With r2SCAN meta-GGA, we obtain for Zr2CoGe (zirconium cobalt germanide) (Pmc2_1, #26) a unit cell volume of 141.5 Å³, a number of atoms in the cell of 8 and a volume per atom of 17.69 Å³.

With r2SCAN meta-GGA, we obtain for InMo2N3 (indium molybdenum nitride) (P-3m1, #164) a unit cell volume of 70.68 Å³ and a number of formula units Z of 1.